MnAu3 [P4/mmm] / r²SCAN / states at the Fermi level per eV per atom of its element (Mn 3d) 0.28 / states at the Fermi level per eV per atom of its element (Au 5d) 0.073
Ag2Au6Sn [C2/m] / r²SCAN / states at the Fermi level per eV per atom of its element (Ag 4d) 0.052 / states at the Fermi level per eV per atom of its element (Au 5d) 0.082 / states at the Fermi level per eV per atom of its element (Sn 5s) 0.11 / states at the Fermi level per eV per atom of its element (Sn 5p) 0.47
RhPt4Cu4 [I4/mmm] / r²SCAN / states at the Fermi level per eV per atom of its element (Rh 4d) 1.85 / states at the Fermi level per eV per atom of its element (Pt 5d) 0.93 / states at the Fermi level per eV per atom of its element (Cu 3d) 0.24
Y2Rh2Sb [Immm] / r²SCAN / states at the Fermi level per eV per atom of its element (Y 4d) 0.43 / states at the Fermi level per eV per atom of its element (Rh 4d) 0.33 / states at the Fermi level per eV per atom of its element (Sb 5s) 0.017 / states at the Fermi level per eV per atom of its element (Sb 5p) 0.23